[r2SCAN meta-GGA] CsEu(SO4)2 (space group P-3): field gradient Vzz (Cs) = 5.16 ×10²¹ V/m², field gradient's asymmetry (Cs) = 0.00, quadrupole coupling size (Cs) = 0.428 MHz, highest NQR line (Cs) = 0.092 MHz, field gradient Vzz (S) = -2.75 ×10²¹ V/m², field gradient's asymmetry (S) = 0.00
[r2SCAN meta-GGA] ScMgCo (space group I4mm): magnetisation = 0.089 T, spin polarisation at Fermi level = 18 %
[r2SCAN meta-GGA] (011) CaYZn4 surface (space group Immm) (remark: perhaps lowered by a distortion): surface energy = 0.91 J/m2
[HSE06 hybrid DFT] Mg2PdAl (space group P6_3/mmc): energy of formation = -0.58 eV/atom
[r2SCAN meta-GGA] Tl2CoNp3O12 (space group P-1), 237Np Mössbauer spectrum: mean isomer shift against NpAl2 = -64 mm/s
[DFT (PBEsol)] CaOBr (space group C2/m), sheet, N = 2 layers: surface ionization energy = 7.42 eV
[r2SCAN meta-GGA] Na3La2YS6 (space group C2/m): mean electron mass = 0.68 m_e
[r2SCAN+rVV10] AgAuGa2Te4 (space group I-4), at 300 K: lattice thermal conductivity within one 100 nm grain (a) = 0.48 W/(m K), lattice thermal conductivity within one 100 nm grain (b) = 0.48 W/(m K), lattice thermal conductivity within one 100 nm grain (c) = 0.40 W/(m K)
[r2SCAN+rVV10] AgSc2Se4 (space group Fd-3m) (remark: metallic, and in good metals electrons carry most of the heat): bulk over shear modulus = 5.74, longitudinal sound speed = 4.01 km/s, transverse sound speed = 1.51 km/s, mean sound speed = 1.71 km/s, Debye temperature = 175 K, minimum lattice thermal conductivity = 0.46 W/(m K)
[r2SCAN meta-GGA] Sr8Sn2Si (space group C2/m): net moment = 0.35 μB/atom
[an index that was given by hand] TbTeBr (space group Pmmn), gap: HSE06, wavelength: 193, period: 100, width: 30, height: 150 (remark: with an index that was given by hand): wire-grid extinction ratio at 193 nm = 32.2 dB, wire-grid transmittance at 193 nm = 26 %, film's refractive index n at 193 nm = 2.33, film's extinction coefficient k at 193 nm = 1.61
[MACE-MPA-0 (machine-learned potential)] MgHg5Se6 (space group R3): lowest optical phonon at the zone centre (negative if imaginary) = 21.07 cm⁻¹
[r2SCAN+U] Li3MnTaO6 (space group C2): energy above hull = 54 meV/atom, density = 5.43 g/cm³, formation energy with spin-orbit coupling = -2.524 eV/atom
[r2SCAN meta-GGA] RuGe2 (space group C2/m): theoretical band gap = 0.00 eV
[DFT (PBEsol)] In2Sn (space group C2/m): volume = 25.9 Å³/atom
[r2SCAN meta-GGA] Pd9SnBi2 (space group P4/mmm) (remark: metallic, and in good metals electrons carry most of the heat): bulk over shear modulus = 3.81, longitudinal sound speed = 4.02 km/s, transverse sound speed = 1.77 km/s, mean sound speed = 2.00 km/s, Debye temperature = 233 K, minimum lattice thermal conductivity = 0.64 W/(m K)
[r2SCAN+rVV10] AgIn4SbSe8 (space group R3m): plasma frequency = 0.81 eV, rms Fermi velocity = 2.67 ×10⁵ m/s, resistivity times mean free path = 289 ×10⁻¹⁶ Ω m², lowest plasma frequency = 0.78 eV, highest plasma frequency = 0.87 eV, resistivity times mean free path along best axis = 258 ×10⁻¹⁶ Ω m²
[PBEsol+D3] MgZn2SSe2 (space group I-4m2): hole mass (harmonic mean over directions) = 0.335 m_e
[r2SCAN+U] Rb2SrU2O7 (space group I4/mmm): electron density of states mass = 12 m_e, effective density of conduction states at 300 K = 1.1e+21 per cm³, distance to the next conduction band of its spin = 0.00 eV, hole density of states mass = 37 m_e, effective density of valence states at 300 K = 5.7e+21 per cm³, distance to the next valence band of its spin = 0.00 eV
[r2SCAN meta-GGA] ScPd6Zn5 (space group Cmmm): mean Bader charge (Sc) = 1.63 e, mean Bader charge (Pd) = -0.60 e, mean Bader charge (Zn) = 0.39 e
[r2SCAN+rVV10 with HSE06 band edges] Ni2Ge(001)/Cu2HgGeS4(110) stack (remark: this method failed a lab check: a barrier's change between two metals on one substrate): electron barrier = 0.311 eV, hole barrier = 0.772 eV
[HSE06 hybrid DFT] Ag2HgSiSeS3 (space group Cm): net moment = 0.00 μB/atom
[r2SCAN meta-GGA] Zr6NbAu (space group I4/mmm): plasma frequency = 3.67 eV, rms Fermi velocity = 3.27 ×10⁵ m/s, resistivity times mean free path = 12.8 ×10⁻¹⁶ Ω m², lowest plasma frequency = 2.83 eV, highest plasma frequency = 4.02 eV, resistivity times mean free path along best axis = 11.0 ×10⁻¹⁶ Ω m²
[r2SCAN+rVV10] (110) Al(OH)2Br·2H2O surface (space group C2/c), top layer H, then Br: outer atoms move out from slab middle (H) = -0.56 Å
[r2SCAN+rVV10] C6H10NO5P (space group P-1): field gradient Vzz (P) = -3.19 ×10²¹ V/m², field gradient's asymmetry (P) = 0.61, field gradient Vzz (N) = 2.29 ×10²¹ V/m², field gradient's asymmetry (N) = 0.10, quadrupole coupling size (N) = 1.13 MHz, highest NQR line (N) = 0.878 MHz
[DFT (PBEsol)] Sr2MgCu3As4 (space group P-4m2), Vac_Cu× defect (5-fold site), periodic cell with 40 atoms: density of states within about 0.4 eV of the Fermi level = 0.215 states/eV per atom
[MS0] VCo3 (space group P63/mmc): density of states within about 0.4 eV of the Fermi level = 0.614 states/eV per atom
[HSE06+SOC] K3ZnH5 (space group I4/mcm), holes: Seebeck coefficient at 900 K (doping 1e+18 per cm³) = 766 μV/K, Seebeck coefficient at 900 K (doping 1e+19 per cm³) = 568 μV/K, Seebeck coefficient at 900 K (doping 1e+20 per cm³) = 370 μV/K, Seebeck coefficient at 900 K (doping 1e+21 per cm³) = 177 μV/K
[r2SCAN meta-GGA] Co2MnAl (space group Fm-3m): rms displacement along one axis at 298 K (Co) = 0.060 Å, rms displacement along one axis at 298 K (Mn) = 0.057 Å, rms displacement along one axis at 298 K (Al) = 0.064 Å
[r2SCAN+rVV10] Pm-3m Cu3Au(100) on Fm-3m HoN(100): shortest distance across = 1.91 Å, interface dipole = 1.63 eV
[r2SCAN meta-GGA] calcium ferrite-type MgAl2O4 (space group Pnma): rms displacement along one axis at 298 K (Mg) = 0.079 Å, rms displacement along one axis at 298 K (Al) = 0.055 Å, rms displacement along one axis at 298 K (O) = 0.062 Å
[r2SCAN meta-GGA] Cu2P (space group Fm-3m): bulk modulus = 132 GPa